Calculated properties

Crystal, Space group, Case, Theory, Conduction-electron plasma energy [eV]
Mg2Pd, I4/mmm, -, "r2SCAN, from the optical spectrum", 7.21
LuIrGe, Pnma, -, "r2SCAN, from the optical spectrum", 2.48
PtCdSn, P4/nmm, -, "r2SCAN, from the optical spectrum", 6.83
Y2Mg2Zn, I4/mmm, -, "r2SCAN, from the optical spectrum", 3.46
LiRuIn2, Fm-3m, -, "r2SCAN, from the optical spectrum", 6.08
Li5ZnAlSn, R3m, -, "r2SCAN, from the optical spectrum", 6.07
LiPdGe2, Pbam, "wavelength: 800, thickness: 10", "r2SCAN, from the optical spectrum", 3.05
Heusler YPd2Pb, Fm-3m, -, "r2SCAN, from the optical spectrum", 5.07
YNiAl, P-62m, -, "r2SCAN, from the optical spectrum", 4.04
Y2MgGa2, P4/mbm, "wavelength: 633, thickness: 10", "PBE, from the optical spectrum", 3.10
Sn2NbS2, R3m, "wavelength: 633, thickness: 10", "r2SCAN, from the optical spectrum", 5.54
SrCu2Ga, R-3m, -, "r2SCAN, from the optical spectrum", 5.87
titanium silicocarbide MAX phase, -, -, "r2SCAN, from the optical spectrum", 4.29
KTa2S4, P2/m, -, "r2SCAN+rVV10, from the optical spectrum", 3.65
TlNbS2, P63/mmc, -, "r2SCAN, from the optical spectrum", 3.98
OsO2F, Imma, -, "r2SCAN+rVV10, from the optical spectrum", 5.44
Li2Cd2Zn, R-3m, "wavelength: 250, thickness: 10", "PBEsol, from the optical spectrum", 7.37